## KTlCd₂Cl₆ (C2/c, No. 15)
r2SCAN+rVV10 results
calculated least direct gap: 3.52 eV
calculated band gap with spin-orbit coupling: 3.41 eV

## NiCoMnS₃ (P2₁/m, No. 11)
r2SCAN+rVV10 results
magnetic moment: 0.00 μB/atom

## BaCaMg2Ge2 (P-3m1), at 300 K
r2SCAN meta-GGA results
frequency below which heat is carried (50%): 45 cm-1
frequency below which heat is carried (90%): 149 cm-1

## CuPt-ordered Ga₂AsP
r2SCAN+rVV10 results
shear modulus: 53 GPa
Young's modulus: 130 GPa

## Ta₂RhZn (P4/nmm, No. 129)
r2SCAN meta-GGA results
formation energy: -0.36 eV/atom

## TaRu₇ (P6̄m2, No. 187)
r2SCAN meta-GGA results
vibrational free energy (50 K): 32 meV/atom
vibrational free energy (100 K): 30 meV/atom
vibrational free energy (200 K): 14 meV/atom
vibrational free energy (298 K): -13 meV/atom
vibrational free energy (600 K): -139 meV/atom
vibrational free energy (1000 K): -364 meV/atom

## Cd₄TeSe₂S (I4̄2m, No. 121)
r2SCAN + spin-orbit coupling results
remark: The undoped crystal's own electrons and holes change the coefficient by 10 μV/K or more up to 10¹⁸ per cm³ at 900 K, and the second set's often at heavier doping and lower temperature too. Those values hang on the gap, and on giving electrons and holes the same relaxation time. r2SCAN usually makes a gap too narrow. HSE06 gives these bands a gap of 1.43 eV
undoped conductivity over relaxation time (a, 600 K): 0.00019 ×10¹⁸ per Ω m s
undoped conductivity over relaxation time (a, 900 K): 0.0098 ×10¹⁸ per Ω m s
undoped conductivity over relaxation time (c, 600 K): 0.00020 ×10¹⁸ per Ω m s
undoped conductivity over relaxation time (c, 900 K): 0.010 ×10¹⁸ per Ω m s

## CaNiZnSi2 (I-4m2), (001) surface, ending in half a plane of Ca over Si
r2SCAN meta-GGA results
work function: 2.55 eV